DFT results

1. CH6F6N3As [R-3m, #166]: HSE06+D3(BJ) unit-cell volume (hexagonal axes) 1011 Å³, number of atoms in the cell 102
2. CaNi4O8 [R-3m, #166]: PET-OMat-S (machine-learned potential) cell volume (hexagonal axes) 473.0 Å³, number of formula units Z 3
3. Li2BeCrO4 [C2221, #20]: PBE+U cell volume V (Z = 4) 322.9 Å³
4. Zr3TaTe8 [P2/m, #10]: r2SCAN+D3(BJ) cell volume (12 atoms) 355.4 Å³
5. VCr4Mo2 [R-3m, #166]: DFT-r2SCAN unit cell volume (hexagonal axes) 269.7 Å³, number of formula units Z 3
6. FeCoCl3I [P1, #1]: DFT-r2SCAN unit-cell volume 175.6 Å³, number of atoms in the cell 6
7. Ni5Au4 [I4/mmm, #139]: MACE-MPA-0 (machine-learned potential) cell volume (Z = 2) 254.3 Å³
8. cubic HfO2 [Fm-3m]: DFT-r2SCAN unit cell volume 129.5 Å³, number of formula units Z 4, volume per atom 10.79 Å³
9. HfIrPtAu [Pmmm]: optB88-vdW unit cell volume 66.88 Å³, number of atoms in the cell 4, volume per atom 16.72 Å³
10. Co2Ni3Si10 [Immm]: PET-OMat-S (machine-learned potential) unit cell volume (30 atoms) 390.3 Å³
11. Cs2In2Sb2O7 [P-3m1, #164]: r2SCAN+rVV10 unit-cell volume 300.4 Å³, number of atoms in the cell 13
12. Cu4TiTeSe3 [R3m]: r2SCANh cell volume (hexagonal axes, Z = 3) 558.4 Å³